DFT (r2SCAN) predicts that Sr2ZrIrO6 (C2/m) has a mean distance from the Zr site to its 6 nearest neighbours of 2.069 Å.